DFT results

Fe₃Co₂Pd (space group P3̄m1, trigonal) / SevenNet-0 (machine-learned potential) / conventional cell volume (Z = 1): 72.85 Å³
Sc₅Ga₃N₈ (space group Cmmm, orthorhombic) / PET-OMat-S (machine-learned potential) / conventional cell volume: 352.4 Å³ / number of formula units Z: 2
alpha-quartz germania (space group P3₂21, trigonal) / rigid-ion Morse (force field) / conventional cell volume: 149.6 Å³ / number of formula units Z: 3
Ge (space group Ia-3) / DFT-LDA / conventional cell volume (16 atoms): 334.3 Å³ / volume per atom: 20.89 Å³
BaCaZnAs2 (space group Cmc21) / DFT (PBEsol) / conventional cell volume: 515.9 Å³ / number of atoms in the cell: 20
SbNbO₄ (space group P4̄m2, tetragonal) / DFT (PBEsol) / conventional cell volume: 68.19 Å³ / number of formula units Z: 1
covellite CuS (space group P63/mmc) / PET-OMATPES (a learned potential that was trained on r²SCAN), at its own relaxed structure and not DFT's / conventional cell volume (12 atoms): 200.6 Å³
Sc₆Ta₃C₈Br (space group P6₃/mmc, hexagonal) / r2SCAN meta-GGA / conventional cell volume (36 atoms): 463.3 Å³
hafnium diarsenide (space group P4/nmm, tetragonal) / DFT (PBEsol) / conventional cell volume: 110.4 Å³ / number of atoms in the cell: 6
TmPt2Sn (space group P63/mmc) / DFT (PBE) / conventional cell volume (8 atoms): 161.1 Å³
NaZn₂InTe₄ (space group Pmn2₁, orthorhombic) / r2SCAN meta-GGA / conventional cell volume (16 atoms): 529.9 Å³
HfCrN2 (space group P3m1) / PET-OMat-S (machine-learned potential) / conventional cell volume: 51.03 Å³ / number of atoms in the cell: 4
MgHgTe₂ (space group C2/c, monoclinic) / DFT (PBEsol) / conventional cell volume: 482.5 Å³ / number of formula units Z: 4 / volume per atom: 30.16 Å³
TiTaPtAl5 (space group Pmm2) / AM05 / conventional cell volume (8 atoms): 123.2 Å³
fluorite titanium dioxide / revPBE / conventional cell volume: 114.3 Å³ / number of formula units Z: 4
B20 CoSi (space group P213) / r2SCAN meta-GGA / conventional cell volume (Z = 4): 84.08 Å³
InAlB₂P₄ (space group P3m1, trigonal) / r2SCAN meta-GGA / conventional cell volume (8 atoms): 136.0 Å³
Zr₂NbAu (space group P4/mmm, tetragonal) / DFT (PBEsol) / conventional cell volume: 77.32 Å³ / number of atoms in the cell: 4 / volume per atom: 19.33 Å³
LiCaH₃ (space group Pm3̄m, cubic) / SCAN / conventional cell volume (5 atoms): 46.89 Å³
Fe8Ti3O16 (space group Cmc21) / r²SCAN+U / conventional cell volume: 1193 Å³ / number of atoms in the cell: 108 / volume per atom: 11.05 Å³
boron nitride (space group Fmm2, orthorhombic) / rev-vdW-DF2 / conventional cell volume (Z = 4): 72.11 Å³
MnAuS2 (space group P63/mmc) / r2SCAN meta-GGA / conventional cell volume (Z = 2): 160.6 Å³
NiPt (space group R-3m) / r2SCAN meta-GGA / conventional cell volume (hexagonal axes): 80.34 Å³ / number of atoms in the cell: 6
CeZn₃As₃ (space group Ama2, orthorhombic) / r2SCAN meta-GGA / conventional cell volume: 617.4 Å³ / number of formula units Z: 4